First-principles data

* orthorhombic Y4AsTe3 [Cmmm]: DFT (r2SCAN) density of states within about 0.4 eV of the Fermi level 0.433 states/eV per atom
* Ta3Nb2Fe [Cmmm], neutral Ta vacancy (next to 4 Fe, 4 Nb and 6 Ta), 24-atom cell: DFT (PBEsol) density of states within about 0.4 eV of the Fermi level 1.027 states/eV per atom, net spin moment of the cell 0.000 μB, largest spin moment on one atom 0.000 μB
* orthorhombic PdSrAs [Cmcm]: r²SCAN+rVV10 (remark: doubtful) density of states within about 0.4 eV of the Fermi level 0.562 states/eV per atom
* hexagonal NiMg [P6_3/mmc], neutral V_{Ni} center, 36-atom cell: hybrid DFT (HSE06) density of states within about 0.4 eV of the Fermi level 0.439 states/eV per atom
* monoclinic Al2Pt7Ca3 [C2/m], neutral Pt_{Ca} center (20-fold site), 36-atom cell: DFT (r2SCAN) density of states within about 0.4 eV of the Fermi level 0.388 states/eV per atom
* monoclinic Co16NiFe [C2/m]: hybrid DFT (HSE06) density of states within about 0.4 eV of the Fermi level 0.229 states/eV per atom, spin polarisation near the Fermi level -12.06 %, largest spin moment on one atom 3.344 μB
* cubic RhNaAs [P2_13]: DFT (r2SCAN) density of states within about 0.4 eV of the Fermi level 0.560 states/eV per atom
* orthorhombic Co2Ir4FeMn [Pmmm], 2 + 2 superlattice: hybrid DFT (HSE06) (remark: not the ground state) density of states within about 0.4 eV of the Fermi level 0.622 states/eV per atom, spin polarisation near the Fermi level 18.78 %, largest spin moment on one atom 3.613 μB
* orthorhombic ordered Hf0.25Zr0.75 [Pmm2], neutral Hf_{Zr} center (site 2 of 3), 32-atom cell: hybrid DFT (HSE06) density of states within about 0.4 eV of the Fermi level 0.678 states/eV per atom
* monoclinic Sn4AgAuCo2 [P2/m]: DFT-LDA density of states within about 0.4 eV of the Fermi level 0.678 states/eV per atom
* tetragonal Rh2PuSi2 [I4/mmm], Ga_{Si} center, 1 in 10: DFT (r2SCAN) (remark: not the ground state) density of states within about 0.4 eV of the Fermi level 0.797 states/eV per atom, spin polarisation near the Fermi level 50.09 %, net spin moment of the cell 26.84 μB, largest spin moment on one atom 5.086 μB
* Mn4C [Pm-3m], neutral Mn vacancy (12-fold site), 40-atom cell: r²SCAN+rVV10 density of states within about 0.4 eV of the Fermi level 0.741 states/eV per atom, spin polarisation near the Fermi level -30.89 %, net spin moment of the cell 95.06 μB, largest spin moment on one atom 3.992 μB